Computed values

HSEsol gives SnPd<sub>2</sub>Rh (#123) (constrained to the RhNi<sub>2</sub>Sn lattice) a lowest optical phonon frequency at Γ (imaginary shown as negative) of 169.0 cm⁻¹.
B3LYP+SOC predicts that AlRbPH (#186) (+3% biaxial strain in (0001), no Poisson relaxation) has a lowest optical phonon frequency at Γ (imaginary shown as negative) of 53.91 cm⁻¹.
PBEsol predicts that Bi<sub>2</sub>Sc<sub>6</sub>SbS<sub>3</sub> (#12) (uniaxial [010] strain of -1.6%) has a lowest optical phonon frequency at Γ (imaginary shown as negative) of 69.72 cm⁻¹.
r2SCAN gives LiTiIrSn (F-43m) a lowest optical phonon frequency at Γ (imaginary shown as negative) of 168.7 cm⁻¹, a direction-averaged optical dielectric constant of 17.78, a mean long-wavelength refractive index of 4.216 and a Δn (n<sub>e</sub> − n<sub>o</sub>) of 0.000.